{"formula": "Pd6As2Se", "sg": "C2/m", "xc": "r²SCAN", "energy above the convex hull [meV per atom]": 90, "cohesive energy per atom [eV atom⁻¹]": 3.94, "electronic DOS g(E_F) [per eV per atom]": 0.44, "unenhanced Sommerfeld coefficient γ [mJ/(mol K²)]": 9.36, "calculated density [g/cm³]": 9.83}
{"formula": "FrPtP", "sg": "P2₁/c", "xc": "r²SCAN+rVV10", "energy above the convex hull [meV per atom]": 0.0, "electronic DOS g(E_F) [per eV per atom]": 0.18, "unenhanced Sommerfeld coefficient γ [mJ/(mol K²)]": 1.26, "calculated density [g/cm³]": 8.63, "ΔH_f (incl. SOC) [eV atom⁻¹]": -0.647}
{"formula": "CsMn₄S₈", "sg": "R3̄m", "xc": "r²SCAN+rVV10", "energy above the convex hull [meV per atom]": 0.0, "cohesive energy per atom [eV atom⁻¹]": 3.95, "electronic DOS g(E_F) [per eV per atom]": 0.29, "unenhanced Sommerfeld coefficient γ [mJ/(mol K²)]": 8.8, "calculated density [g/cm³]": 3.01}
{"formula": "Nb₄C₂SbP", "sg": "P6̄m2", "xc": "r²SCAN", "energy above the convex hull [meV per atom]": 45, "cohesive energy per atom [eV atom⁻¹]": 6.55, "electronic DOS g(E_F) [per eV per atom]": 0.46, "unenhanced Sommerfeld coefficient γ [mJ/(mol K²)]": 8.64, "calculated density [g/cm³]": 7.70, "ΔH_f (incl. SOC) [eV atom⁻¹]": -0.689}
{"formula": "InNbSeS", "sg": "P3m1", "xc": "r²SCAN", "energy above the convex hull [meV per atom]": 27, "cohesive energy per atom [eV atom⁻¹]": 4.50, "electronic DOS g(E_F) [per eV per atom]": 0.39, "unenhanced Sommerfeld coefficient γ [mJ/(mol K²)]": 3.68, "calculated density [g/cm³]": 5.92}
{"formula": "ZrIr", "sg": "Cmcm", "xc": "r²SCAN", "energy above the convex hull [meV per atom]": 0.0, "cohesive energy per atom [eV atom⁻¹]": 7.38, "electronic DOS g(E_F) [per eV per atom]": 0.33, "unenhanced Sommerfeld coefficient γ [mJ/(mol K²)]": 1.56, "calculated density [g/cm³]": 12.86, "ΔH_f (incl. SOC) [eV atom⁻¹]": -0.957}
{"formula": "Ca2Pt4AuSi3", "sg": "P-4m2", "xc": "r²SCAN", "energy above the convex hull [meV per atom]": 88, "cohesive energy per atom [eV atom⁻¹]": 5.30, "electronic DOS g(E_F) [per eV per atom]": 0.49, "unenhanced Sommerfeld coefficient γ [mJ/(mol K²)]": 11.6, "calculated density [g/cm³]": 10.44, "ΔH_f (incl. SOC) [eV atom⁻¹]": -0.853}
{"formula": "ErNi4As2", "sg": "P42/mnm", "xc": "r²SCAN", "energy above the convex hull [meV per atom]": 0.0, "electronic DOS g(E_F) [per eV per atom]": 0.68, "unenhanced Sommerfeld coefficient γ [mJ/(mol K²)]": 11.27, "calculated density [g/cm³]": 9.57}